Calculated properties

## Cs₂Pt in P6₃/mmc
r2SCAN + spin-orbit coupling results
remark: The undoped crystal's own electrons and holes change the coefficient by 10 μV/K or more up to 10¹⁸ per cm³ at 900 K, and the second set's often at heavier doping and lower temperature too. Those values hang on the gap, and on giving electrons and holes the same relaxation time. HSE06 gives these bands a gap of 2.17 eV; The holes are so heavy that they may hop rather than move in bands, which the calculation assumes
thermoelectric power of the undoped crystal at 900 K with density-of-states scattering: -930 μV/K